First-principles data

K$_3$P$_{11}$ (Pbcn) by diffusion Monte Carlo on cohesion (with LDA's fixed nodes, against r2SCAN+rVV10) -> diffusion Monte Carlo correction to the cohesive energy -0.18 eV/atom
MgSiF$_6$ (R-3) by diffusion Monte Carlo on cohesion (with LDA's fixed nodes, against r2SCAN) -> diffusion Monte Carlo correction to the cohesive energy 0.04 eV/atom
BaCa$_2$P$_2$ (P-3m1) by diffusion Monte Carlo on cohesion (with LDA's fixed nodes, against r2SCAN) -> diffusion Monte Carlo correction to the cohesive energy -0.10 eV/atom